* Ba$_{2}$S$_{3}$Zn (Pnma): r2SCAN+rVV10 vibrational entropy (50 K) 25.8 J/(mol K), vibrational entropy (100 K) 77.4 J/(mol K), vibrational entropy (200 K) 158.4 J/(mol K), vibrational entropy (298 K) 213.0 J/(mol K), vibrational entropy (600 K) 314.4 J/(mol K), vibrational entropy (1000 K) 390.0 J/(mol K)
* AgRh$_{5}$ (Cmmm): PBEsol+DMFT electronic heat capacity coefficient γ 33.522 mJ/(mol K²)
* As$_{3}$Cu$_{4}$SnSr$_{2}$ (P-4m2): DFT-r2SCAN energy above hull 35 meV/atom, cohesive energy 3.66 eV/atom, states at Fermi level 0.32 per eV per atom, unenhanced Sommerfeld coefficient 7.6 mJ/(mol K²), density 6.62 g/cm³, formation energy with spin-orbit coupling -0.558 eV/atom
* AlCaCuLa (F-43m): DFT-r2SCAN energy above hull 120 meV/atom, cohesive energy 3.55 eV/atom, states at Fermi level 0.75 per eV per atom, unenhanced Sommerfeld coefficient 7.08 mJ/(mol K²), density 4.41 g/cm³